Calculated properties

TiCo₂Ge [P4₂/mmc] by SOGGA (remark: another spin order may be lower) → total magnetic moment per formula unit 1.54 μB
RuReCl₆ [R3] by r²SCAN+rVV10 → net magnetisation 0.00 μB per formula unit